Calculated properties

Q: What does r²SCAN+rVV10 give for CsAuI₆ (P1̄, #2)?
A: The volume is 41.6 Å³/atom.

Q: What does HISS give for V₂MoRu₃ (P4/mmm, #123)?
A: The calculated band gap is 0.00 eV.

Task: estimate the r²SCAN+rVV10 with HSE06 band edges result for the Tb vacancy (V_Tb) in CsTbZnSe₃ (Cmcm, #63) (optimal growth conditions for forming the defect) (remark: further charges may be stable).
Answer: formation energy with Fermi level in mid gap 1.27 eV

Q: What does r²SCAN+rVV10 give for C15H15BrO3 (P21)?
A: The electrons per atom (filled shells, Br 4p) is 5.0 and the band centre from the valence band top (filled shells, Br 4p) is -2.16 eV.